Simulation summary

CMo$_{3}$N$_{5}$Zr$_{3}$ in P3m1 was studied in MACE-MPA-0 (machine-learned potential), where its volume of the conventional unit cell (Z = 1) equals 137.3 Å³.
AsBa$_{2}$Ga$_{2}$P$_{3}$Sr in Cm was studied in SevenNet-0 (machine-learned potential), where its volume of the conventional unit cell equals 486.6 Å³ and its number of formula units Z equals 2.
Within SevenNet-0 (machine-learned potential), MnRh$_{2}$Sc in P4/mmm is found to have a volume of the conventional unit cell of 62.37 Å³, a number of formula units Z of 1 and a volume per atom of 15.59 Å³.
Within r2SCAN, MnNiSi in P-62m is found to have a volume of the conventional unit cell (Z = 3) of 108.5 Å³.